Computed values

Formula	Symmetry	Functional	Result
MnFe14Zn	Cmmm	r2SCAN	nearest neighbours (Fe–Fe) 2.43 Å; nearest neighbours (Fe–Zn) 2.50 Å; nearest neighbours (Mn–Fe) 2.50 Å
Sc2IrPdGa4	Amm2	r2SCAN	nearest neighbours (Ir–Ga) 2.54 Å; nearest neighbours (Pd–Ga) 2.54 Å; nearest neighbours (Sc–Ir) 2.80 Å; nearest neighbours (Sc–Pd) 2.80 Å
ordered TlI0.8Cl0.2	I4	r²SCAN+rVV10	nearest neighbours (Tl–Cl) 3.11 Å; nearest neighbours (Tl–I) 3.42 Å
Sr3Pd2Sn3	C2/m	r2SCAN	nearest neighbours (Pd–Sn) 2.67 Å; nearest neighbours (Sr–Pd) 2.92 Å; nearest neighbours (Sr–Sn) 3.41 Å
Sc6Pt5	Immm	r2SCAN	nearest neighbours (Sc–Pt) 2.80 Å
RbLiBi2Se4	Cmcm	r²SCAN+rVV10	nearest neighbours (Li–Se) 2.47 Å; nearest neighbours (Bi–Se) 2.91 Å; nearest neighbours (Rb–Se) 3.34 Å
LuNi5	P6/mmm	r2SCAN	nearest neighbours (Ni–Ni) 2.39 Å; nearest neighbours (Lu–Ni) 2.76 Å
Rb2Yb2SbAs	P4mm	r²SCAN+rVV10	nearest neighbours (Yb–As) 2.93 Å; nearest neighbours (Yb–Sb) 3.11 Å; nearest neighbours (Rb–Sb) 3.61 Å; nearest neighbours (Rb–As) 3.67 Å
Li2CuSn	F-43m	r2SCAN	nearest neighbours (Li–Cu) 2.71 Å; nearest neighbours (Li–Li) 2.71 Å; nearest neighbours (Li–Sn) 2.71 Å
YAgIn	Pnma	r2SCAN	nearest neighbours (Ag–In) 2.75 Å; nearest neighbours (Y–Ag) 3.23 Å
YAg3Al	P21/m	r2SCAN	nearest neighbours (Ag–Al) 2.62 Å; nearest neighbours (Y–Ag) 3.03 Å
Sr2Ga3Si2	C2/m	r2SCAN	nearest neighbours (Si–Si) 2.37 Å; nearest neighbours (Ga–Si) 2.52 Å; nearest neighbours (Sr–Si) 3.22 Å
Ag3AlF6	P21/c	r2SCAN	nearest neighbours (Al–F) 1.81 Å; nearest neighbours (Ag–F) 2.40 Å
V5CoIr4	P4/mmm	r2SCAN	nearest neighbours (V–Co) 2.50 Å; nearest neighbours (V–Ir) 2.60 Å
KLiBeF4	P63	r2SCAN	nearest neighbours (Be–F) 1.55 Å; nearest neighbours (Li–F) 1.82 Å; nearest neighbours (K–F) 2.78 Å
Sr2BiF8	Immm	r2SCAN	nearest neighbours (Bi–F) 2.16 Å; nearest neighbours (Sr–F) 2.49 Å
BaPt5Si2	Immm	r2SCAN	nearest neighbours (Pt–Si) 2.39 Å; nearest neighbours (Ba–Si) 3.33 Å
Ra2ScNpO6	Fm-3m	r²SCAN+U	nearest neighbours (Sc–O) 2.14 Å; nearest neighbours (Np–O) 2.15 Å; nearest neighbours (Ra–O) 3.03 Å
BaSr8Ca3	P-31m	r2SCAN	nearest neighbours (Sr–Ca) 4.12 Å; nearest neighbours (Ba–Sr) 4.25 Å
Rb2LiMnH6	P-3m1	r2SCAN	nearest neighbours (Mn–H) 1.67 Å; nearest neighbours (Li–H) 1.97 Å; nearest neighbours (Rb–H) 2.98 Å
HfVRu2	Fm-3m	r2SCAN	nearest neighbours (Hf–Ru) 2.70 Å; nearest neighbours (V–Ru) 2.70 Å
Ba2NbVS6	C2/m	r2SCAN	nearest neighbours (V–S) 2.39 Å; nearest neighbours (Nb–S) 2.43 Å; nearest neighbours (Ba–S) 3.17 Å
ZrCo2RuB	P4/mmm	r2SCAN	nearest neighbours (Co–B) 1.95 Å; nearest neighbours (Ru–B) 2.03 Å; nearest neighbours (Zr–Ru) 2.76 Å
C18H18N2	P-1	r²SCAN+rVV10	nearest neighbours (C–H) 1.07 Å; nearest neighbours (C–C) 1.21 Å; nearest neighbours (C–N) 1.33 Å
Fr2ZrAg2Po4	C222	r²SCAN+rVV10	nearest neighbours (Zr–Po) 2.85 Å; nearest neighbours (Ag–Po) 2.89 Å; nearest neighbours (Fr–Po) 4.01 Å
ScPd5Se	P4/mmm	r2SCAN	nearest neighbours (Pd–Se) 2.57 Å; nearest neighbours (Pd–Pd) 2.80 Å; nearest neighbours (Sc–Pd) 2.80 Å
Sr4FeOsO8	Cmmm	r²SCAN+U	nearest neighbours (Os–O) 1.93 Å; nearest neighbours (Fe–O) 1.99 Å; nearest neighbours (Sr–O) 2.42 Å
Cs2KCr2Br7	I4/mmm	r²SCAN+U+rVV10	nearest neighbours (Cr–Br) 2.62 Å; nearest neighbours (Cs–Br) 3.60 Å; nearest neighbours (K–Br) 3.63 Å
CsCu2F4	I41/a	r2SCAN	nearest neighbours (Cu–F) 1.96 Å; nearest neighbours (Cs–F) 3.02 Å
strontianite (SrCO3)	Pnma	r2SCAN	nearest neighbours (C–O) 1.29 Å; nearest neighbours (Sr–O) 2.57 Å
Pd8Ag2Bi	C2/m	r2SCAN	nearest neighbours (Pd–Pd) 2.75 Å; nearest neighbours (Pd–Ag) 2.79 Å; nearest neighbours (Pd–Bi) 2.81 Å
LaPd4Ag	F-43m	r2SCAN	nearest neighbours (Pd–Pd) 2.68 Å; nearest neighbours (La–Pd) 3.16 Å; nearest neighbours (Pd–Ag) 3.16 Å